formula	symmetry	functional	remark	result
triclinic Al3GaS2Te4	P1, triclinic	r2SCAN meta-GGA	-	density 4.075 g/cm³; length of lattice vector a 7.026 Å; unit cell dimension b 7.027 Å; unit cell dimension c 7.223 Å; mean shortest distance from Al to any other atom 2.199 Å
orthorhombic IrIn2	Fddd, orthorhombic	r2SCAN meta-GGA	-	density 11.69 g/cm³; formation energy ΔEcp relative to the most competing phases 29 meV per atom; crystal binding energy relative to isolated atoms 4.23 eV atom⁻¹; Fermi-level density of states 0.49 per eV per atom
Y2TiS5	Pbam	rev-vdW-DF2	-	density 4.09 g/cm³; formation energy ΔEcp relative to the most competing phases 51 meV per atom; Fermi-level density of states 0.05 per eV per atom
a-Zn0.61Hf0.24Mg0.15O1.24	-	r²SCAN+rVV10	a learned potential made the glass	density 6.381 g/cm³; tensile modulus 105.456 GPa; average cation coordination number 4.657; mean bond length ⟨d⟩ 2.021 Å; formation energy -2.390 eV atom⁻¹
Ti6IrAu	Pm-3	r2SCAN meta-GGA	-	density 8.72 g/cm³
orthorhombic Cu2NiGe	Pmmn, orthorhombic	r2SCAN meta-GGA	-	density 9.06 g/cm³; formation energy ΔEcp relative to the most competing phases 66 meV per atom; crystal binding energy relative to isolated atoms 4.15 eV atom⁻¹; Fermi-level density of states 0.35 per eV per atom
La3Cu2Sn4	C2/m	r2SCAN meta-GGA	-	density 7.23 g/cm³
tetragonal tungsten oxytrichloride (WOCl3)	P42/mnm, tetragonal	r²SCAN+U+rVV10	-	density 4.59 g/cm³